Simulation summary

DFT (r2SCAN) run on Mg2Hf3 [P-3m1] finished: magnetic moment = 0.0 μB per atom
DFT (r2SCAN) run on ZrIn2 [I41/amd] finished: magnetic moment = 0.0 μB per atom
PBE+D3(BJ) run on berndtite (tin disulfide) [P-3m1] finished: hole mass (harmonic mean over directions) = 0.661 m_e, shear modulus (Hill average) = 23.48 GPa, Young's modulus (Hill average) = 58.04 GPa, elastic constant C11 = 127.0 GPa, elastic constant C12 = 33.15 GPa
DFT (r2SCAN) run on Be2ZrF8 [I-4] finished: density = 3.81 g/cm³, energy above competing phases = 77 meV/atom, cohesive energy = 5.52 eV/atom
r²SCAN+rVV10 run on Rb3AuSn4 [Pmmn] finished: formation energy = -0.4 eV per atom
VASP (mBJ) run on cubic (3C) GaN layer with a thickness of 22 µm and a doping density of 2 × 10¹⁵ cm⁻³ finished: breakdown voltage = 3060 V, electrons' drift velocity at breakdown = 1.05 10⁷ cm/s
DFT (r2SCAN) run on TaN (tantalum nitride) [I41md] finished: density = 15.02 g/cm³, energy above competing phases = 60 meV/atom, cohesive energy = 7.67 eV/atom; vs experimental value: TaN (hexagonal, P-62m): cohesive energy 7.8 eV per atom (atomization enthalpy at 298 K, thermochemical cycle); TaN (ε, hexagonal, P-62m): density 13800 kg/m³
r²SCAN+U run on LiNbO3-type FeScO3 finished: bulk modulus = 195 GPa